According to HSE06 hybrid DFT, orthorhombic O5 V2 [Pnma, No. 62] has a calculated layer band gap of 3.74 eV.
At the HSE06 hybrid DFT level, tetragonal Cr1 Ga1 O6 Te1 [P4₂nm, No. 102] shows a calculated band gap of 3.57 eV.
At the r2SCAN meta-GGA level, orthorhombic Nb1 Pt3 Ti2 [Amm2, No. 38] (remark: doubtful: it includes the strain energy of another functional's geometry) shows an energy of formation of -0.55 eV/atom.
At the HSE06 hybrid DFT level, interstitial O next to interstitial O in alpha-Al2O3 [R-3c] (remark: O_i–O_i(-4) may not be converged) shows a metastable transition level above valence band (-3/-4) of 4.11 eV and a metastable transition level below conduction band (-3/-4) of 4.00 eV.
At the r2SCAN meta-GGA level, 12R-Ba₄ZrRu₃O₁₂ shows a mean on site force constant (Ba) of 78 N/m, a mean on site force constant (Zr) of 309 N/m, a mean on site force constant (Ru) of 534 N/m and a mean on site force constant (O) of 168 N/m.
At the PBE0 level, the aluminum-magnesium pair (Al_Sc–Mg_Sc) in cubic Sc₂O₃ [Ia3̄, No. 206] (remark: the host may rearrange around Al_Sc–Mg_Sc(+2); the host may rearrange around Mg_Sc(+1)) shows a binding energy (positive if they attract) (Al_Sc(+1) + Mg_Sc(+1) → Al_Sc–Mg_Sc(+2)) of 0.16 eV.
According to r2SCAN+rVV10, triclinic C₁₀H₁₂CoNO₇P [P1̄, No. 2] has an electrons per atom (filled shells, C 2p) of 2.5, a band centre from the valence band top (filled shells, C 2p) of -6.76 eV, an electrons per atom (filled shells, P 3p) of 1.3, a band centre from the valence band top (filled shells, P 3p) of -6.74 eV, an electrons per atom (filled shells, O 2p) of 4.8 and a band centre from the valence band top (filled shells, O 2p) of -5.21 eV.
According to r2SCAN meta-GGA, monoclinic Cl1 Nb1 O8 Pb2 Se2 [P2₁, No. 4] (remark: signs depend on the cell's orientation) has a Pockels coefficient (r22) of 7.32 pm/V, a Pockels coefficient (r32) of 2.44 pm/V, a Pockels coefficient (r12) of 1.67 pm/V, a Pockels coefficient (r43) of 1.03 pm/V, a Pockels coefficient (r61) of 0.78 pm/V and a Pockels coefficient (r63) of 0.69 pm/V.
At the GW (G₀W₀@HSE06) level, monoclinic Al1 O4 V1 [C2/m, No. 12] shows a calculated band gap of 4.81 eV.
According to HSE06 with spin–orbit coupling, p-type carriers in rhombohedral Ca1 O24 P6 Zr4 [R3̄, No. 148] (remark: The holes are so heavy that they may hop rather than move in bands, which the calculation assumes) has a Seebeck coefficient at 300 K (doping 1e+18 per cm³) of 668 μV/K, a Seebeck coefficient at 300 K (doping 1e+19 per cm³) of 469 μV/K, a Seebeck coefficient at 300 K (doping 1e+20 per cm³) of 273 μV/K and a Seebeck coefficient at 300 K (doping 1e+21 per cm³) of 99 μV/K.
At the r2SCANh level, LiNb3O8 [P21/c] (remark: of the electrons alone, at long wavelengths) shows a refractive index of 2.21 and a birefringence of 0.0982.
According to SG4, MgAsP [I212121] (1 + 1 superlattice) (remark: doubtful) has a static permittivity of 15.1.
At the r2SCAN meta-GGA level, ZnSnO3 [R32] shows a mean electron mass of 0.22 m_e.
At the r2SCAN+rVV10 level, triclinic C₁₃H₁₁Cl₃O₂S₄Zn [P1̄, No. 2] shows a calculated least direct gap of 1.84 eV.
According to r2SCAN+rVV10, monoclinic La6 S5 Sn1 [C2/m, No. 12] has a reflectance (450 nm) of 26 %, a reflectance (550 nm) of 26 %, a reflectance (633 nm) of 36 % and a reflectance (650 nm) of 37 %.
According to HSE06 hybrid DFT, Sr3B2S6 [C2/c] has a net moment of 0.00 μB/atom.
According to r2SCAN meta-GGA, Mg8Pd2Sn3 [Cmmm] has a states at the Fermi level per eV per atom of its element (Pd 4d) of 0.060, a states at the Fermi level per eV per atom of its element (Sn 5s) of 0.049 and a states at the Fermi level per eV per atom of its element (Sn 5p) of 0.48.
According to r2SCAN with hybrid band edges, amorphous La₀.₇Si₀.₃O₁.₆₅ on monolayer MoSe₂ (remark: a learned potential made the glass; this method failed its lab check) has an electron barrier of 3.182 eV and a hole barrier of 1.05 eV.
At the r2SCAN meta-GGA level, tetragonal Co3 Ni1 [P4/mmm, No. 123] shows a volume of 10.7 Å³/atom.
According to r2SCAN with spin–orbit coupling, monoclinic B1 La1 O12 S3 [C2/c, No. 15] has a valence spin splitting of 0.00 meV, a valence spin splitting coefficient α of 0.00 eV Å, a conduction spin splitting of 0.00 meV and a conduction spin splitting coefficient α of 0.00 eV Å.
At the DD-r2SCANH with spin-orbit coupling level, rhombohedral Se2 Tl1 Y1 [R3̄m, No. 166] shows an excess of the least direct gap over the band gap by DD-r2SCANH of 0.89 eV.
According to HSE06 hybrid DFT, tetragonal ordered Ba₀.₅Ca₀.₅ScF₅ [I4/mmm, No. 139] has a calculated band gap of 8.56 eV.
At the HSE06 hybrid DFT level, orthorhombic K2 Li2 Sn1 Te4 [Fmm2, No. 42] shows a mean electron mass of 0.42 m_e.
According to r2SCAN meta-GGA, the interface between Sn₃Tl and amorphous Al₂O₃ (remark: a learned potential made the glass; this method failed a lab check: effective work function on HfO₂) has an effective work function of 4.195 eV.